Q: What does DFT-r2SCAN give for monoclinic Ca2LaCo4Ga2 (C2/m)?
A: The unit-cell volume is 347.4 Å³ and the number of formula units Z is 2.

Task: estimate the TM result for trigonal SrPdPO6 (P312).
Answer: cell volume (9 atoms) 112.4 Å³ and volume per atom 12.49 Å³

Task: estimate the DFT-HSE06 result for cubic Rb2LiInF6 (Fm-3m).
Answer: cell volume 606.2 Å³ and number of formula units Z 4

Q: What does DFT-r2SCAN give for Cs4BaCl6 (R-3c)?
A: The unit-cell volume (hexagonal axes) is 2658 Å³ and the number of atoms in the cell is 66.

Q: What does DFT-PBEsol give for monoclinic Ba2MgInSiGe (Cm)?
A: The volume of the unit cell (24 atoms) is 718.3 Å³.

Q: What does DFT-r2SCAN give for rhombohedral RbCuRu2O8 (R-3)?
A: The cell volume V (hexagonal axes, 36 atoms) is 554.4 Å³.

Task: estimate the DFT-HSE06 result for HfVSn (I4/mmm).
Answer: cell volume V (12 atoms) 228.1 Å³ and volume per atom 19.00 Å³

Task: estimate the DFT-r2SCAN result for rhombohedral KErS2 (R-3m) (remark: not the ground state).
Answer: unit-cell volume (hexagonal axes, Z = 3) 305.0 Å³

Task: estimate the DFT (LDA) result for rock-salt zirconium monophosphide.
Answer: unit-cell volume (Z = 4) 140.7 Å³

Q: What does PET-OMAD-S (machine-learned potential) give for rhombohedral Sc2InYN4 (R-3m)?
A: The cell volume (hexagonal axes) is 294.3 Å³ and the number of formula units Z is 3.

Q: What does r²SCAN+U give for triclinic Cr(PO4)(OH) (P-1)?
A: The unit-cell volume (16 atoms) is 163.5 Å³.

Q: What does DFT-r2SCAN give for rhombohedral lutetium(III) telluride (R-3c)?
A: The cell volume V (hexagonal axes, 30 atoms) is 1016 Å³.

Q: What does r²SCAN+rVV10 give for monoclinic Ba5Ag6C32 (C2/m)?
A: The volume of the unit cell is 1246 Å³, the number of formula units Z is 2 and the volume per atom is 14.49 Å³.

Task: estimate the r²SCAN+D3(BJ) result for orthorhombic C2N2S (Pbca).
Answer: cell volume 677.5 Å³ and number of atoms in the cell 40

Q: What does DFT-r2SCAN give for tetragonal Pd4ZnGaP (P4/mmm)?
A: The unit cell volume (Z = 1) is 103.2 Å³ and the volume per atom is 14.74 Å³.

Task: estimate the DFT-r2SCAN result for tetragonal FeCo4Ir (P4/mmm).
Answer: unit cell volume 70.98 Å³, number of formula units Z 1 and volume per atom 11.83 Å³

Q: What does DFT-r2SCAN give for LiFePt2 (P4/mmm)?
A: The unit cell volume (4 atoms) is 53.80 Å³.

Q: What does rev-vdW-DF2 give for rhombohedral GeSb2Se4 (R3m)?
A: The cell volume V (hexagonal axes, Z = 3) is 545.9 Å³.

Q: What does BEEF-vdW give for BaZn (Pm-3m)?
A: The cell volume (Z = 1) is 70.54 Å³.

Task: estimate the DFT-PBEsol result for tetragonal zirconium germanate (I-4m2).
Answer: volume of the conventional unit cell 149.5 Å³, number of atoms in the cell 12 and volume per atom 12.46 Å³

Task: estimate the optB88-vdW result for tetragonal strontium stannate.
Answer: unit cell volume (Z = 4) 278.6 Å³

Task: estimate the DFT-PBEsol result for Ca2ZnWO6 (I4/m).
Answer: unit-cell volume (Z = 2) 232.3 Å³

Task: estimate the MACE-MPA-0 (machine-learned potential) result for hexagonal LuAuGe (P6_3mc).
Answer: volume of the conventional unit cell 121.4 Å³ and number of atoms in the cell 6

Task: estimate the r²SCAN+rVV10 result for tetragonal TiSn2O4 (P4_2/mbc).
Answer: unit-cell volume 424.8 Å³ and number of formula units Z 4

Q: What does SCAN+rVV10 give for hawleyite (cadmium sulfide)?
A: The volume of the unit cell is 200.1 Å³, the number of atoms in the cell is 8 and the volume per atom is 25.02 Å³.

Q: What does DFT-PBEsol give for monoclinic Ga5AlN6 (Cm)?
A: The cell volume is 269.1 Å³, the number of atoms in the cell is 24 and the volume per atom is 11.21 Å³.

Task: estimate the DFT (LDA) result for trigonal SnGe3Si8 (P3m1).
Answer: volume of the unit cell (12 atoms) 252.7 Å³

Q: What does DFT-r2SCAN give for tetragonal CuZn2Ga (P4/mmm)?
A: The unit cell volume is 56.48 Å³, the number of formula units Z is 1 and the volume per atom is 14.12 Å³.

Q: What does B3LYP give for triclinic Pb7GaZr8O24 (P1)?
A: The cell volume is 597.2 Å³, the number of atoms in the cell is 40 and the volume per atom is 14.93 Å³.

Q: What does r²SCAN+rVV10 give for hexagonal Hf4AlBi2N2 (P6_3/mmc)?
A: The unit cell volume is 333.9 Å³, the number of atoms in the cell is 18 and the volume per atom is 18.55 Å³.

Task: estimate the DFT-PBEsol result for rhombohedral ordered Mg0.2Zn0.8S0.6Se0.4 (R3m).
Answer: volume of the conventional unit cell (hexagonal axes) 634.5 Å³, number of atoms in the cell 30 and volume per atom 21.15 Å³

Task: estimate the r²SCAN+U result for LaMnO3 (Pm-3m).
Answer: unit-cell volume (Z = 1) 59.65 Å³